Simulation summary

hybrid DFT (HSE06) gives substitutional N on the Se site (N(Se)) in rocksalt barium monoselenide a charge-state transition level (0/−1) referenced to the VBM of 1.84 eV and a charge-state transition level (0/−1) under the CBM of 0.96 eV.